{"formula": "rhombohedral NiTh(BO₃)₂", "sg": "R3̄, no. 148", "case": "neutral point defect V(O)", "xc": "r²SCAN+U", "change in total supercell magnetisation on introducing a vacancy [Bohr magnetons]": 0.00}
{"formula": "monoclinic Ba₂Cu(PO₄)₂", "sg": "C2/m, no. 12", "xc": "r²SCAN", "stiffness coefficient c11 [GPa]": 115, "stiffness coefficient c12 [GPa]": 50.7, "stiffness coefficient c13 [GPa]": 39.4, "stiffness coefficient c22 [GPa]": 175, "stiffness coefficient c23 [GPa]": 27.9, "stiffness coefficient c33 [GPa]": 99.6}
{"formula": "SrPb3O4", "sg": "P-62c", "xc": "r²SCAN", "calculated density [g/cm^3]": 8.15, "signed distance to the hull of all other phases (positive above) [meV/atom]": 46, "energy of cohesion [eV atom⁻¹]": 4.33}
{"formula": "Tl4PaNp3O12", "sg": "R-3", "case": "237Np Mössbauer spectrum", "xc": "r²SCAN", "isomer shift at Np nuclei (NpAl₂ standard) [mm/s]": -33}
{"formula": "orthorhombic BPBr₆", "sg": "Pnma, no. 62", "xc": "r²SCAN+rVV10", "Bader partial charge averaged over B sites [e]": 1.48, "Bader partial charge averaged over P sites [e]": 0.84, "Bader partial charge averaged over Br sites [e]": -0.39}
{"formula": "monoclinic Cu₂ZnSiTe₂Se₂", "sg": "C2, no. 5", "xc": "HSE", "calculated minimum vertical gap between the valence and conduction bands [eV]": 1.47}
{"formula": "tetragonal Ba₂Au₃ZnGe₄", "sg": "P4̄m2, no. 115", "xc": "r²SCAN", "Ba 5d partial density of states at the Fermi level per eV per Ba atom": 0.36, "Au 5d partial density of states at the Fermi level per eV per Au atom": 0.13, "Zn 3d partial density of states at the Fermi level per eV per Zn atom": 0.012, "Ge 4s partial density of states at the Fermi level per eV per Ge atom": 0.047, "Ge 4p partial density of states at the Fermi level per eV per Ge atom": 0.51}
{"formula": "rhombohedral DyBi₃O₆", "sg": "R3̄, no. 148", "xc": "HSE", "remark": "4f levels left out", "calculated minimum vertical gap between the valence and conduction bands [eV]": 3.62}
{"formula": "cubic NiCu₄Sn", "sg": "F4̄3m, no. 216", "xc": "r²SCAN", "lowest q = 0 optical phonon frequency ν_opt (minus sign if imaginary) [1/cm]": 39.27}
{"formula": "Y2Rh3Si", "sg": "R-3m", "xc": "r²SCAN", "reflectance at 450 nm [%]": 58, "reflectance at 550 nm [%]": 57, "reflectance at 633 nm [%]": 58, "reflectance at 650 nm [%]": 59}
{"formula": "cubic MnO(100) covered by tetragonal TaP(101)", "xc": "r²SCAN+rVV10 with HSE06 band edges", "remark": "this method failed a lab check: a barrier's change between two metals on one substrate", "Schottky barrier to the conduction band [eV]": 1.27, "Schottky barrier to the valence band [eV]": 1.74}
{"formula": "hexagonal KSnBi", "sg": "P6₃mc, no. 186", "xc": "r²SCAN+rVV10", "me* [mₑ]": 0.14}